Computed values

K2LiCuH4 (potassium lithium copper hydride) in No. 70 was studied in DFT-r2SCAN, where its formation energy relative to the convex hull equals 16 meV/atom, its cohesive energy per atom equals 2.34 eV/atom and its mass per unit volume equals 1.99 g/cm^3.

FrCuS3 in C2/c was studied in r2SCAN+rVV10, where its formation energy relative to the convex hull equals 43 meV/atom, its mass per unit volume equals 5.06 g/cm^3 and its formation energy with SOC equals -0.582 eV/atom.

TlZnBr3 (thallium zinc bromide) in No. 1 was studied in r2SCAN+rVV10, where its formation energy relative to the convex hull equals 15 meV/atom, its cohesive energy per atom equals 2.68 eV/atom, its mass per unit volume equals 5.47 g/cm^3 and its formation energy with SOC equals -0.948 eV/atom.

Within r2SCAN+rVV10, TlUBr6 (thallium uranium bromide) in No. 9 is found to have a formation energy relative to the convex hull of 0.0 meV/atom, a cohesive energy per atom of 3.48 eV/atom, a mass per unit volume of 5.13 g/cm^3 and a formation energy with SOC of -1.313 eV/atom.

TaPo2Cl6 in No. 2 was studied in r2SCAN+rVV10, where its formation energy relative to the convex hull equals 2 meV/atom, its cohesive energy per atom equals 3.58 eV/atom, its mass per unit volume equals 5.21 g/cm^3 and its formation energy with SOC equals -1.249 eV/atom.

Co(SO4)F in No. 2 was studied in r2SCAN+U, where its formation energy relative to the convex hull equals 32 meV/atom and its mass per unit volume equals 3.44 g/cm^3.

Within r2SCAN+rVV10, ordered CsNa0.5Li0.5Te in No. 72 is found to have a formation energy relative to the convex hull of 6 meV/atom, a cohesive energy per atom of 2.80 eV/atom, a mass per unit volume of 4.12 g/cm^3 and a formation energy with SOC of -1.245 eV/atom.

CeAg2UO2Te2 in No. 99 was studied in DFT-r2SCAN, where its formation energy relative to the convex hull equals 79 meV/atom, its cohesive energy per atom equals 5.05 eV/atom, its mass per unit volume equals 8.45 g/cm^3 and its formation energy with SOC equals -1.862 eV/atom.

lutetium pyrogermanate in No. 92 was studied in DFT-r2SCAN, where its formation energy relative to the convex hull equals 18 meV/atom, its cohesive energy per atom equals 6.12 eV/atom and its mass per unit volume equals 7.29 g/cm^3.

Within DFT-r2SCAN, RaIn2O4 (radium indium oxide) in No. 11 is found to have a formation energy relative to the convex hull of 0.0 meV/atom, a cohesive energy per atom of 4.63 eV/atom, a mass per unit volume of 7.57 g/cm^3 and a formation energy with SOC of -2.110 eV/atom.

Li5TiCl8 in Cmmm was studied in r2SCAN+U, where its formation energy relative to the convex hull equals 0.0 meV/atom and its mass per unit volume equals 2.24 g/cm^3.

Within r2SCAN+rVV10, CaPb2Sn3Te6 in C2/m is found to have a formation energy relative to the convex hull of 22 meV/atom, a cohesive energy per atom of 3.42 eV/atom, a mass per unit volume of 6.65 g/cm^3 and a formation energy with SOC of -0.567 eV/atom.